Calculated properties

cubic pyrochlore Y$_2$Ge$_2$O$_7$, temperature: 300, grain: 20, mass of: Y, mass: 276.0 by Boltzmann equation in the hybrid HSE06, with Y's mass set to 276 → average κ$_L$ at 300 K (HSE06 BTE, one element's mass modified) 5.17 W m⁻¹ K⁻¹, κ$_L$ along the highest-κ$_L$ direction with one element's mass modified (BTE, HSE06, 300 K) 5.17 W m⁻¹ K⁻¹, HSE06 Boltzmann-transport lattice thermal conductivity κ$_l$ along the poorest-conducting direction at 300 K after mass substitution on one element 5.17 W m⁻¹ K⁻¹, lattice thermal conductivity anisotropy ratio κ$_{max}$/κ$_{min}$ at 300 K (BTE, HSE06, one element's mass changed) 1.00, average κ$_L$ without isotope scattering at 300 K (HSE06 BTE, one element's mass modified) 5.22 W m⁻¹ K⁻¹, mean frequency-normalised phonon broadening at 300 K from HSE06 Boltzmann transport with one element's atomic mass artificially changed 2.08 %